largely disordered BeZr/a-ZrO2 gate stack, with 4.5 O/nm² at the interface
functional: r2SCAN with HSE06 band edges
remark: a learned potential made the glass; doubtful
barrier height ΦBp: 4.265 eV

ScNi [Pnma, #62]
functional: r²SCAN
mean Bader atomic volume of scandium: 11.5 Å3
mean Bader atomic volume of nickel: 21.1 Å3

PtTeSe on ZrSe2
functional: r2SCAN+rVV10 with HSE06 band edges
remark: this method failed a lab check: barrier for holes
valence band offset Ev(ZrSe2) − Ev(PtTeSe): -0.298 eV

BaZnCr2O8 [R-3], electrons
functional: r2SCAN with spin–orbit coupling
remark: The electrons are so heavy that they may hop rather than move in bands, which the calculation assumes
thermopower S with 1e+18 carriers/cm³ at 900 K: -850 μV K⁻¹
thermopower S with 1e+19 carriers/cm³ at 900 K: -652 μV K⁻¹
thermopower S with 1e+20 carriers/cm³ at 900 K: -453 μV K⁻¹
thermopower S with 1e+21 carriers/cm³ at 900 K: -255 μV K⁻¹

PbMgSn2Br8 [P2/m, #10]
functional: r²SCAN
r²SCAN energy gap without spin-orbit interaction: 2.66 eV

CuAgSbO3 [Pc, #7], at 2.5 GPa
functional: HSE06
calculated band gap: 2.41 eV

Li2GaAlSe4 [I-4], at 300 K
functional: r²SCAN
cutoff frequency for 50% of the phonon heat transport: 40 1/cm
cutoff frequency for 90% of the phonon heat transport: 95 1/cm

GaAlTe2Se [Cmc2_1, #36]
functional: HSE06+D3(BJ)
maximum phonon frequency at Γ (simulation cell): 315.8 1/cm
GaAlSe3–GaAlTe3 mixing energy (Cmc21 endmembers as reference): 8.262 meV/atom

crystalline PtW/a-ZrO2 gate stack, with 2 O/nm² at the interface
functional: r2SCAN with HSE06 band edges
remark: a learned potential made the glass; doubtful
barrier height ΦBp: 3.258 eV

GaAl7N8 [Cm], Si on Al's site, site 4b at 0.25 0.25 0.5, in the growth that favours it most
functional: r2SCAN with HSE06 band edges
remark: further charges may be stable
formation energy ΔEf with the Fermi level at the center of the bandgap: -0.10 eV

Cd4SnS5 [R-3m]
functional: r²SCAN
remark: doubtful: the reference from which the result counts may be unsound
E_f: -0.65 eV/atom

Ir3Se8 [R-3]
functional: r2SCAN+rVV10
mass per unit volume: 9.36 g cm⁻³
energy above the convex hull of competing phases: -27 meV/atom
E_coh: 4.40 eV/atom
density of states at the Fermi level: 0.38 per eV per atom

Be3BO4 [P-42m, #111]
functional: HSE06
E_f: -2.54 eV/atom

ScAu3(101) slab [I4/mmm, #139]
functional: r²SCAN
vacuum work function: 4.75 eV

Cu2MnGeS4 [I-42m, #121], at 300 K
functional: r²SCAN
force from third-order IFCs as % of that from second-order IFCs at classical thermal displacements: 21
100 × τ_4ph⁻¹/τ_total⁻¹ for heat-carrying modes: 17
100 × κC/(κP + κC): 3

NaCaCoH6 [F-43m, #216]
functional: r²SCAN
V/N: 9.3 A^3/atom